First-principles data

1. In (Fmmm): r2SCAN conventional cell volume (8 atoms) 213.6 Å³
2. intermetallic NbPd$_{4}$ (I4/m): PBEsol conventional cell volume 149.2 Å³, number of formula units Z 2, volume per atom 14.92 Å³
3. lanthanum copper antimonide LaCuSb$_{2}$ (Cmcm): r²SCAN+rVV10 conventional cell volume 790.7 Å³, number of formula units Z 8
4. NiAs-type ScTe (P6$_{3}$/mmc): PBE conventional cell volume (Z = 2) 102.5 Å³, volume per atom 25.63 Å³
5. strontium titanium oxide SrTiO$_{3}$ (R$\bar{3}$c): HSE06 conventional cell volume (hexagonal axes, 30 atoms) 355.2 Å³
6. manganese palladium oxide Mn$_{3}$Pd$_{2}$O$_{8}$ (C2/m): PBE conventional cell volume 296.1 Å³, number of atoms in the cell 26, volume per atom 11.39 Å³
7. intermetallic La$_{6}$NiZn$_{5}$ (Immm): r2SCAN conventional cell volume (Z = 2) 614.4 Å³, volume per atom 25.60 Å³
8. Cd1 Hg4 Se3 Te2 (Imm2): PET-OMat-S (machine-learned potential) conventional cell volume 661.4 Å³, number of formula units Z 2
9. intermetallic HfCrIr$_{2}$ (P2/m): PBEsol conventional cell volume 118.7 Å³, number of atoms in the cell 8
10. Co3 Pt3 Ru3 Ta2 V1 (P$\bar{1}$): PBEsol conventional cell volume 160.8 Å³, number of atoms in the cell 12
11. 1T-SiTe2 (P-3m1): r²SCAN+rVV10 conventional cell volume (3 atoms) 83.73 Å³, volume per atom 27.91 Å³
12. Al1 In1 N2 O8 (C2): SevenNet-l3i5 (machine-learned potential) conventional cell volume (24 atoms) 290.6 Å³
13. Fe8Pd9Pt9 (P4/m): r2SCAN conventional cell volume 373.4 Å³, number of atoms in the cell 26, volume per atom 14.36 Å³
14. Ge1 Ir1 O4 (Cmmm): r2SCAN conventional cell volume (156 atoms) 1557 Å³
15. intermetallic Zr$_{4}$Mn$_{3}$Rh (P4/mmm): r2SCAN conventional cell volume 146.8 Å³, number of atoms in the cell 8, volume per atom 18.35 Å³
16. BaSrAuP (F-43m): r²SCAN+rVV10 conventional cell volume (16 atoms) 449.0 Å³